Calculated properties

* cubic TiAuGa (space group F-43m): r2SCAN + spin-orbit coupling spin-orbit splitting energy Δ<sub>0</sub> of the valence band 0.48 eV, hole-band spin splitting 0.00 meV, spin splitting of the conduction band 17 meV, linear spin-splitting coefficient of the conduction band 0.29 eV Å
* rhombohedral Ag<sub>2</sub>TcCl<sub>6</sub> (space group R-3): r2SCAN+rVV10 formation enthalpy -0.9 eV per atom